Simulation summary

Within r2SCAN, AgZr$_4$Sc$_5$ (P4/mmm, No. 123) is found to have a worst-axis ρ$_{0λ}$ of 28.8 ×10⁻¹⁶ Ω m² and a current spin polarisation P of -5 %.